Calculated properties

DD-r2SCANH with spin-orbit coupling run on LiAl2TaN4 (space group Pmn2_1, #31) finished: computed band gap = 5.34 eV
r²SCAN run on Fe3IrSi4 (space group R3, #146), Al(Si) (next to 6 Fe, 1 Ir and 6 Si), 1 in every 16 substituted (remark: doubtful: the cells may differ in a second way, such as a distortion that only some of them made, so their differences needn't come from the stated change) finished: largest atomic spin magnetic moment = 1.552 μ_B